MnPdAsO6 (C2/c, monoclinic), at 300 K
functional: r²SCAN+U
cubic-to-harmonic force ratio in percent at classical thermal displacements: 12
4ph percentage of the scattering rate of heat-carrying modes: 2
wave-like tunneling share of κ_L in percent: 3

gadolinium manganese nickel antimonide GdMnNi2Sb2 (I-42d, tetragonal)
functional: DFT (r2SCAN)
mass density: 8.05 g/cc
ΔE vs. competing phases: 103 meV atom⁻¹
energy of cohesion: 4.17 eV/atom
density of states at the Fermi level: 0.29 per eV per atom

GeI3 (Pnma, orthorhombic)
functional: r²SCAN+rVV10
average volume per atom: 42.8 Å^3/atom

potassium gold oxide KAuO2 (Cmcm, orthorhombic)
functional: DFT (r2SCAN)
stiffness coefficient c11: 20.0 GPa
stiffness coefficient c12: 23.0 GPa
stiffness coefficient c13: 16.3 GPa
stiffness coefficient c22: 87.9 GPa
stiffness coefficient c23: 39.7 GPa
stiffness coefficient c33: 204 GPa

Hg3S2Se (R3m, rhombohedral)
functional: Stillinger-Weber (force field)
G_H: 22.21 GPa
isotropic Young's modulus in the Voigt–Reuss–Hill (VRH) scheme: 59.55 GPa
C11: 94.01 GPa
C12: 49.07 GPa
C13: 44.29 GPa
C33: 97.94 GPa

cesium lithium aluminum fluoride Cs2LiAl3F12 (R-3m, rhombohedral), valence-band holes
functional: HSE06+SOC
remark: The holes are so heavy that they may hop rather than move in bands, which the calculation assumes
Seebeck coefficient S at T = 300 K and doping concentration 1e+18 cm⁻³: 840 μV K⁻¹
Seebeck coefficient S at T = 300 K and doping concentration 1e+19 cm⁻³: 642 μV K⁻¹
Seebeck coefficient S at T = 300 K and doping concentration 1e+20 cm⁻³: 443 μV K⁻¹
Seebeck coefficient S at T = 300 K and doping concentration 1e+21 cm⁻³: 245 μV K⁻¹

calcium thorium hydride CaThH4 (P4/mmm, tetragonal)
functional: DFT (r2SCAN)
light transmittance τ_v of a 10 nm layer: 67 %
width of the photon-energy range with hyperbolic dispersion: 0.00 eV
mean ε2 over 800–2500 nm (interband only, no Drude term): 13

rubidium nickel bromide Rb2NiBr5 (I4mm, tetragonal)
functional: r²SCAN+U+rVV10
E_form: -1.18 eV/atom

Cu2InAlTeSe3 (P1)
functional: MACE-MPA-0+D3(BJ) (machine-learned potential)
bulk elastic modulus: 61 GPa

copper magnesium indium selenide CuMg2InSe4 (Cm, monoclinic), (110)-oriented surface, outermost layer Cu, subsurface Se, from the bulk band edges
functional: hybrid DFT (HSE06)
surface ionization potential: 5.58 eV

ordered Mg0.25Cd0.75S0.25Te0.75(11-20) (R3m, rhombohedral), 6.7 Å film
functional: DFT-LDA
surface ionization potential: 5.61 eV

half-Heusler LiAlGe
functional: DFT (r2SCAN)
one-dimensional r.m.s. amplitude of vibration of lithium atoms at 0 K: 0.088 Å
one-dimensional r.m.s. amplitude of vibration of aluminum atoms at 0 K: 0.052 Å
one-dimensional r.m.s. amplitude of vibration of germanium atoms at 0 K: 0.041 Å